Calculated properties

Formula  Space group  Method  Result
HfCu4Sn  F-43m  r2SCAN  energy above the convex hull 114 meV/atom; atomization energy per atom 4.23 eV/atom; density of states at the Fermi energy 0.72 per eV per atom; unrenormalized Sommerfeld coefficient γ0 10.14 mJ/(mol K²); volumetric mass density 10.46 g/cc; ΔEf with SOC -0.032 eV/atom
Y8CP3S4  R-3m, rhombohedral  r2SCAN  energy above the convex hull 23 meV/atom; atomization energy per atom 5.89 eV/atom; density of states at the Fermi energy 0.29 per eV per atom; unrenormalized Sommerfeld coefficient γ0 11.0 mJ/(mol K²); volumetric mass density 4.59 g/cc